Zn3GeTe2F6 (C2) by r2SCAN (remark: signs depend on the cell's orientation) → piezoelectric stress coefficient (e34) -0.01 C/m², piezoelectric stress coefficient (e36) 0.09 C/m²
Na3BeAlSi2O8 (#18) by r2SCAN (remark: signs depend on the cell's orientation) → piezoelectric stress coefficient (e14) -0.07 C/m², piezoelectric stress coefficient (e25) 0.05 C/m², piezoelectric stress coefficient (e36) -0.03 C/m²